Simulation summary

Ru4Ni (space group #71); r2SCAN; cell volume (10 atoms) 130.1 Å³
Hg6SeSTe4 (space group #8); AM05; conventional cell volume 781.0 Å³; number of formula units Z 2; volume per atom 32.54 Å³
TaNb2MoAs4 (space group #1); optPBE-vdW; cell volume (Z = 1) 140.8 Å³; volume per atom 17.61 Å³
K2AgCu2SeS2 (space group #63); r2SCAN+rVV10; unit cell volume 809.0 Å³; number of formula units Z 4; volume per atom 25.28 Å³